antiperovskite Sc3InN / r2SCAN / cell volume V 88.55 Å³ / number of atoms in the cell 5 / volume per atom 17.71 Å³
Ca2RhPt3Ga4 (P-4m2) / r2SCAN / cell volume V 185.2 Å³ / number of formula units Z 1
bismuth aluminum oxide (Bi3AlO6) (Cmc21) / r²SCANh / cell volume V (40 atoms) 606.0 Å³
Cd2ZnAsI3 (Pm) / r²SCAN+rVV10 / cell volume V (Z = 1) 246.8 Å³
strontium americium oxide (Sr2Am2O5) (Cmcm) / r2SCAN / cell volume V 594.4 Å³ / number of formula units Z 4
CdAl3SnAs5 (P21) / r²SCAN+rVV10 / cell volume V 492.2 Å³ / number of formula units Z 2
LaRh (Cmcm) / r²SCAN+D4 / cell volume V (Z = 4) 186.5 Å³ / volume per atom 23.31 Å³
Mn8Al9Si7 (P4mm) / r2SCAN / cell volume V (Z = 1) 292.1 Å³